First-principles data

rhombohedral B12H12IK3 (R-3m, #166), n-type carriers by HSE06 with spin–orbit coupling -> highest power factor normalised by the relaxation time at 300 K 2.7 ×10¹⁰ W/(m K² s), highest power factor normalised by the relaxation time at 600 K 7.5 ×10¹⁰ W/(m K² s), highest power factor normalised by the relaxation time at 900 K 13 ×10¹⁰ W/(m K² s)
monoclinic AlAsIn2Se3 (Cm, #8) by r2SCAN and r2SCAN+rVV10 (remark: signs depend on the cell's orientation) -> Pockels coefficient r33 -1.28 pm/V, Pockels coefficient r13 1.23 pm/V, Pockels coefficient r21 -0.95 pm/V, Pockels coefficient r62 -0.04 pm/V
Hg4In5Te (R-3m), (10-14) surface by r2SCAN+rVV10 (remark: perhaps lowered by a distortion) -> specific surface energy 0.50 J/m²
TaCoSi (F-43m) by PET-OMat-S (machine-learned potential) -> lowest zone-center optical phonon frequency (negative if imaginary) 254.3 1/cm, mean phonon thermal conductivity κph at a temperature of 300 K 24.31 W/mK, average lattice thermal conductivity of the isotopically pure crystal at 300 K 24.38 W/mK
rhombohedral Zr3N2 (zirconium nitride) (R-3m, #166), uniaxial strain ε = +2.4% along [1-100] by hybrid DFT (HSE06) -> lowest zone-center optical phonon frequency (negative if imaginary) 103.0 1/cm
Zr5Si3/Si(100) contact, with P segregated at the interface by r2SCAN with HSE06 band edges (remark: this method failed its lab check) -> Schottky barrier Φn 0.29 eV, Schottky barrier Φp 0.83 eV
ScFe3B2 (P6/mmm) by PET-OMat-S (machine-learned potential) -> lowest zone-center optical phonon frequency (negative if imaginary) 159.9 1/cm
hexagonal potassium phosphide (P63/mmc, #194), +3.6% equibiaxial strain in (0001), other strain components zero by DFT (r2SCAN) -> theoretical bandgap energy 0.52 eV
In0.4375Ga0.5625As/In0.6875Al0.3125P heterostructure, strained to In0.25Ga0.75As (001) by HSE06 with spin–orbit coupling -> conduction band offset of In0.6875Al0.3125P with respect to In0.4375Ga0.5625As 0.674 eV, valence band offset of In0.4375Ga0.5625As with respect to In0.6875Al0.3125P 0.668 eV, theoretical Eg(In0.4375Ga0.5625As) 0.747 eV, theoretical Eg(In0.6875Al0.3125P) 2.09 eV
hcp cobalt by vdW-DF-cx -> C33 459 GPa, C44 109 GPa, C66 109 GPa; vs expt.: C33 358.1 GPa (hcp, single crystal, 298 K, adiabatic), C44 75 GPa (hexagonal, single crystal, 298 K, adiabatic), C66 71 GPa (hcp, 298 K)
tetragonal Ir2AgB2 (iridium silver boride) (I4/mmm, #139) by DFT (r2SCAN) -> PDOS(EF) of iridium 5d orbitals per eV per atom of Ir 0.31, PDOS(EF) of silver 4d orbitals per eV per atom of Ag 0.072, PDOS(EF) of boron 2p orbitals per eV per atom of B 0.13
tetragonal Ag5CdSi (silver cadmium silicide) (P4/mmm, #123), start: r²SCAN by G₀W₀@r2SCAN -> G0W0 quasiparticle lifetime of electrons 2 eV above the Fermi level 13.0 fs, G₀W₀ IMFP for 2 eV electrons 13.3 nm, hot-hole lifetime at 2 eV (G0W0) 8.9 fs, G0W0 hole inelastic mean free path at 2 eV 7.3 nm, G₀W₀ IMFP for 5 eV electrons 3.2 nm
orthorhombic RbAs (rubidium arsenide) (P212121, #19) by r2SCAN and r2SCAN+rVV10 -> largest electro-optic tensor element rij 1.16 pm/V, (n³r)_max 18.9 pm/V, maximum electro-optic figure of merit n³r/ε (ε along the field) 2.11 pm/V
orthorhombic Ru-Co compound RuCo (Pmma, #51) by DFT (r2SCAN) -> volumetric mass density 11.01 g/cc, average distance from each atom to its closest neighbor 2.536 angstrom, lattice parameter a 4.147 angstrom, b-axis length 2.631 angstrom, lattice parameter c 4.425 angstrom, mean bond length between the Co site and its 12 nearest neighbours 2.572 angstrom
tetragonal La-Fe-Al compound LaFe4Al8 (I4/mmm, #139) by r2SCAN, at 300 K with vibrations -> V(300 K) from r2SCAN with phonon contributions 15.48 A^3/atom
orthorhombic Ca-Mg-Co compound Ca2MgCo2 (Immm, #71) by hybrid DFT (HSE06) (remark: doubtful: the run may have ended in a false, metastable or unconverged electronic or spin state) -> lowest zone-center optical phonon frequency (negative if imaginary) -356.8 1/cm